DFT results

compound	symmetry	theory	highest polar longitudinal frequency [cm-1]
rhombohedral ScIn$_2$CrO$_6$	R3, No. 146	r²SCAN+U and HSE06	689